{"formula": "Zn2LaGe2", "sg": "C2/m", "xc": "r2SCAN meta-GGA", "mean distance from the La site to its 16 nearest neighbours [Å]": 3.382}